Simulation summary

La₄Rh₃Se (R-3m, #166)
functional: a learned potential, on a structure that the potential relaxed and DFT didn't
volume by a learned potential, on a structure that it relaxed and DFT didn't: 25.92 Å³ per atom
formation energy by a learned potential, on a structure that it relaxed and DFT didn't: -1.031 eV per atom
energy above rivals by a learned potential, on a structure that it relaxed and DFT didn't: 59 meV per atom

C₁₀H₁₃NO₄ (P-1, #2)
functional: r²SCAN+rVV10
electrons per atom (filled shells, N 2p): 3.8
band centre from the valence band top (filled shells, N 2p): -5.09 eV